Within revTPSS, TiHfCP [P3m1] is found to have a volume of 13.8 Å³ per atom. Within PBE+D3(BJ), a 2D sheet of 3R-tantalum carbosulfide [No. 166] (1L) is found to have a cleavage energy of 0.63 J/m². delta-aluminum oxide hydroxide [No. 31] was studied in HSE06, where its calculated band gap equals 7.86 eV. ordered RbIn$_{0.5}$Al$_{0.5}$F$_{3}$ [No. 225] was studied in r²SCAN+rVV10, where its formation energy equals -3.17 eV per atom. ordered InTe$_{0.5}$Se$_{0.5}$ [No. 160] was studied in PET-OMat-S+D3(BJ) (machine-learned potential), where its lowest optical phonon at the zone centre (negative if imaginary) equals 35.73 cm⁻¹. Au$_{3}$Bi$_{2}$K$_{3}$ [No. 166] was studied in r²SCAN+rVV10, where its volume equals 30.0 Å³ per atom. Within PBEsol, LuYAu2 [Fm-3m] is found to have a formation energy of -0.87 eV per atom. Within r2SCAN, GaIrLa [No. 129] is found to have a net magnetic moment of 0.00 μB per atom. Within r2SCAN, Mn$_{5}$P$_{2}$Se$_{2}$ [No. 49] is found to have an energy above competing phases of 27 meV/atom. YCo2B2 [I4/mmm] was studied in LDA, where its density of states within about 0.2 eV of the Fermi level equals 0.317 states/eV per atom. Within PBE+D3(BJ), a 2D sheet of gallium(II) selenide (bilayer, 0° twist, Se at the hollow site) is found to have a binding energy of the two layers of 0.293 J/m². Within r²SCAN+U, CsFe$_{2}$LaO$_{5}$ [No. 14] is found to have a formation energy of -2.27 eV per atom.